1. La7SnCl12 (R-3): r2SCAN+rVV10 energy above hull 87 meV/atom, cohesive energy 4.78 eV/atom, states at Fermi level 0.09 per eV per atom, unenhanced Sommerfeld coefficient 4.4 mJ/(mol K²), density 4.25 g/cm³, formation energy with spin-orbit coupling -2.344 eV/atom
2. InAuLa (Imm2, orthorhombic): r2SCAN energy above hull 18 meV/atom, cohesive energy 4.10 eV/atom, states at Fermi level 0.44 per eV per atom, unenhanced Sommerfeld coefficient 3.15 mJ/(mol K²), density 9.62 g/cm³, formation energy with spin-orbit coupling -0.867 eV/atom